Compound & Symmetry & Functional & Result \\
\hline
TaTi5C3N3 & P4mm & r²SCAN & volume of the conventional unit cell (12 atoms) 120.1 Å³ \\
Hf$_3$SnO$_8$ & P2 & PBE0 & cell volume V (12 atoms) 145.9 Å³; volume per atom 12.16 Å³ \\
Hf$_2$GaP & P6$_3$/mmc & GGA-PBEsol & cell volume (Z = 2) 148.5 Å³; volume per atom 18.56 Å³ \\
SrBiCuSe$_3$ & Cmcm & PBE+D3(BJ) & volume of the conventional unit cell (24 atoms) 591.3 Å³ \\
zinc-blende AlAs & F-43m & LAK & unit cell volume (Z = 4) 188.4 Å³; volume per atom 23.55 Å³ \\
Ta3W13 & Amm2 & r²SCAN & unit cell volume 518.7 Å³; number of formula units Z 2; volume per atom 16.21 Å³ \\
CaNi$_2$P$_2$ & I4/mmm & LDA & cell volume V (Z = 2) 134.0 Å³; volume per atom 13.40 Å³ \\
Cu$_3$ScS$_3$ & R-3 & HSE & unit-cell volume (hexagonal axes) 695.9 Å³; number of atoms in the cell 42 \\
cubic perovskite strontium ferrate(IV) & - & r²SCANh & cell volume 56.00 Å³; number of formula units Z 1; volume per atom 11.20 Å³ \\
Mg$_7$B & P-3m1 & r²SCAN & volume of the unit cell 319.5 Å³; number of atoms in the cell 16 \\
h-boron nitride & - & rev-vdW-DF2 & unit cell volume 35.71 Å³; number of atoms in the cell 4 \\
Co$_{12}$Ni$_{17}$ & I-43m & r²SCAN & volume of the conventional unit cell 626.4 Å³; number of atoms in the cell 58 \\
CaWSe$_4$ & P2/c & GGA-PBEsol & unit-cell volume (12 atoms) 291.7 Å³; volume per atom 24.31 Å³ \\
HfGe & Cmcm & r²SCAN+rVV10 & unit cell volume 143.4 Å³; number of formula units Z 4; volume per atom 17.93 Å³ \\
MgZrIrCo & P-43m & GGA-PBEsol & cell volume V 247.0 Å³; number of formula units Z 4 \\
Y$_6$Pd$_{16}$Al$_7$ & Fm-3m & r²SCAN & volume of the conventional unit cell (Z = 4) 2010 Å³ \\
In$_4$Ga$_2$P$_3$As$_3$ & P3m1 & PET-OMat-S (machine-learned potential) & cell volume (Z = 1) 313.2 Å³; volume per atom 26.10 Å³ \\
Na$_5$LiF$_6$ & P-3m1 & SevenNet-0 (machine-learned potential) & cell volume (Z = 1) 145.8 Å³ \\
LaIrC$_2$ & Cc & r²SCAN & unit cell volume (16 atoms) 243.7 Å³; volume per atom 15.23 Å³ \\
B2 ruthenium aluminide & Pm-3m & GGA-PBEsol & conventional cell volume (Z = 1) 26.36 Å³ \\
indium oxide & Pnma & MACE-MPA-0 (machine-learned potential) & unit-cell volume 250.6 Å³; number of formula units Z 4 \\
Mn$_2$Rh$_4$GaAl & P4/mmm & r²SCAN & unit-cell volume 109.0 Å³; number of atoms in the cell 8 \\
BaV$_2$CoO$_8$ & P-3 & r²SCAN & unit cell volume 177.7 Å³; number of atoms in the cell 12; volume per atom 14.81 Å³ \\
SnMoO4 & I41md & SCAN & unit-cell volume (Z = 4) 281.8 Å³ \\
colquiriite LiCAF & - & r²SCANh & cell volume (18 atoms) 207.0 Å³; volume per atom 11.50 Å³ \\
PdTi2AsTe2 & R-3m & r²SCAN & unit cell volume (hexagonal axes) 366.7 Å³; number of formula units Z 3 \\
DyAl$_2$PBr$_6$ & Cm & r²SCAN+rVV10 & unit cell volume (Z = 16) 4490 Å³ \\
MgZnBe$_2$Te$_4$ & P2/m & r²SCAN & conventional cell volume 406.6 Å³; number of formula units Z 2 \\
MgScIr$_4$ & F-43m & SCAN+rVV10 & unit cell volume (Z = 4) 377.5 Å³ \\
RbW$_2$O$_6$ & Fd-3m & PET-OMAD-S (machine-learned potential) & cell volume 1102 Å³; number of atoms in the cell 72 \\
Ru2GeSn & P4/mmm & optB86b-vdW & unit cell volume 60.89 Å³; number of formula units Z 1; volume per atom 15.22 Å³ \\
indium & I4/mmm & r²SCAN+D3(BJ) & unit cell volume 51.29 Å³; number of atoms in the cell 2 \\